Mg3Pd4Al7 (C2/m) by r2SCAN → bulk modulus B_0 100 GPa
YScAu (No. 62) by r2SCAN → ρλ along the worst axis 45.3 ×10⁻¹⁶ Ω m²
amorphous Al74Si18B8 oxynitride with 34% N by r2SCAN+rVV10 (remark: a learned potential made the glass) → optical relative permittivity ε_opt 3.15, static dielectric constant κ 8.30
Tl3AcSb2Te6 (No. 12) by r2SCAN+rVV10 → n(Tl 6s) per atom summed over filled states 1.9, normalized first moment of the occupied Tl 6s projected density of states about the VBM -4.82 eV, n(Tl 6p) per atom summed over filled states 1.1, n(Ac 6d) per atom summed over filled states 1.9, n(Ac 5f) per atom summed over filled states 0.4, normalized first moment of the occupied Ac 5f projected density of states about the VBM -3.46 eV
beta-indium monoselenide, P-on-Se substitution by r2SCAN+rVV10 with HSE06 band edges → number of unpaired electrons (q = 0) 1, number of unpaired electrons (q = -1) 0.00
ordered Ga0.5Al1.5O3 (No. 2), Ga vacancy by r2SCAN with HSE06 band edges (remark: further charges may be stable) → emission bandwidth at 300 K for hole capture by a center of charge -3 0.57 eV
ordered GaI0.5Br0.5 (No. 12) by r2SCAN+D3(BJ) → bulk modulus B_0 15 GPa
YNi on 6H-SiC(0001) by r2SCAN with HSE06 band edges (remark: this method failed its lab check) → n-type SBH 0.92 eV, p-type SBH 1.99 eV
amorphous Co7Ga2B by r2SCAN (remark: a learned potential made the glass; some cells are partly ordered) → dens. 8.44 g/cm^3
Ca2MoO4 (No. 61) by r2SCAN+U → elastic tensor component C11 191 GPa, elastic tensor component C12 133 GPa, elastic tensor component C13 99.7 GPa, elastic tensor component C22 204 GPa, elastic tensor component C23 100 GPa, elastic tensor component C33 221 GPa
PdRhAl4 (No. 123), (1+1) SL by MS2 → electronic density of states near the Fermi level (within about 0.4 eV) 0.444 states/eV per atom
C7H3NO4Zn (No. 33) by r2SCAN+rVV10 → hydrostatic pressure coefficient of the energy gap -169 meV/GPa, theoretical V(dE_g/dV) 3.92 eV, bulk modulus 23.2 GPa